IrVF6 (Fm-3m) | r²SCAN | cell volume 484.8 Å³ | number of atoms in the cell 32 | volume per atom 15.15 Å³
FeCrV₂ (Fm3̄m, No. 225) | r²SCAN+rVV10 (remark: doubtful: a missing or small moment may come from starting with too little spin, or none) | cell volume 187.0 Å³ | number of atoms in the cell 16
Pb2GeSiO8 (I-4) | r²SCAN | cell volume 264.6 Å³ | number of formula units Z 2
Nb₂ZrPb₃O₉ (Pm, No. 6) | PBEsol | cell volume (Z = 1) 203.8 Å³ | volume per atom 13.59 Å³
praseodymium(III) oxide (P3̄m1, No. 164) | MACE-MPA-0 (machine-learned potential) | cell volume 80.26 Å³ | number of formula units Z 1 | volume per atom 16.05 Å³
CaTaO3 (Pm-3m) | MACE-MPA-0 (machine-learned potential) | cell volume (5 atoms) 64.98 Å³
CoSiN2 (Pna21) | r²SCAN+rVV10 | cell volume (Z = 4) 161.4 Å³
CuAgCo (P2₁/m, No. 11) | PBE | cell volume 82.74 Å³ | number of atoms in the cell 6 | volume per atom 13.79 Å³
BeCeGeH (P4/nmm, No. 129) | r²SCAN | cell volume (Z = 2) 121.8 Å³
CuBiSrS₃ (Pmmn, No. 59) | r²SCAN | cell volume (Z = 2) 283.3 Å³
In2Ga2AlP5 (R3m) | PET-OMat-S (machine-learned potential) | cell volume (hexagonal axes) 691.2 Å³ | number of atoms in the cell 30
YbNaS₂ (R3̄m, No. 166) | r²SCAN0 | cell volume (hexagonal axes) 261.4 Å³ | number of formula units Z 3
B₃N₂P (Cm, No. 8) | rev-vdW-DF2 | cell volume 115.8 Å³ | number of atoms in the cell 12
TaTi₂C (P6₃/mmc, No. 194) | PET-OMat-S (machine-learned potential) | cell volume 115.5 Å³ | number of atoms in the cell 8 | volume per atom 14.44 Å³
GaCu₂Ti (Fm3̄m, No. 225) | LDA | cell volume 203.0 Å³ | number of formula units Z 4
Pb₃B₃O₁₀N (Pnma, No. 62) | RPBE (remark: it relaxed far from the starting structure) | cell volume 1070 Å³ | number of formula units Z 4
Ge3Te4 (R-3m) | LDA | cell volume (hexagonal axes) 554.5 Å³ | number of atoms in the cell 21 | volume per atom 26.41 Å³
La6CoRuIn2 (Fm-3m) | r²SCAN | cell volume (40 atoms) 1244 Å³
Ta₂MgO₅ (C2/m, No. 12) | r²SCAN | cell volume 165.9 Å³ | number of formula units Z 2
Zn₃Mg₂O₅ (R3̄m, No. 166) | rigid-ion Morse (force field) | cell volume (hexagonal axes) 277.1 Å³ | number of formula units Z 3
Zr6C5O (C2/m) | PBEsol | cell volume (Z = 2) 302.3 Å³
Pb2GeSn (R-3m) | r²SCAN+SOC | cell volume (hexagonal axes, 24 atoms) 845.4 Å³
PdFe2 (P-3m1) | PBE | cell volume (3 atoms) 40.20 Å³
α-aluminum | EAM (force field) | cell volume (4 atoms) 66.44 Å³
GaBaSi (P6̄m2, No. 187) | PBEsol | cell volume (3 atoms) 77.50 Å³ | volume per atom 25.83 Å³
Al₃GaIn₃As₇ (R3m, No. 160) | HSE06 | cell volume (hexagonal axes) 1056 Å³ | number of formula units Z 3 | volume per atom 25.15 Å³
cubic BAs (F-43m) | PBEsol0 | cell volume (Z = 4) 106.8 Å³ | volume per atom 13.35 Å³
gallium arsenate (Cmmm, No. 65) | HISS | cell volume 111.5 Å³ | number of atoms in the cell 12
MoWSe₃Te (P3m1, No. 156) | PBE+D3(BJ) | cell volume (6 atoms) 125.0 Å³
NiZr₂As₂ (P6₃/mmc, No. 194) | r²SCAN+rVV10 | cell volume 173.6 Å³ | number of formula units Z 2
Mn5Fe5B4Si2 (Cm) | PET-OMat-S (machine-learned potential) | cell volume 316.3 Å³ | number of formula units Z 2
NbTaAl₂O₈ (Cm, No. 8) | r²SCAN | cell volume 282.2 Å³ | number of formula units Z 2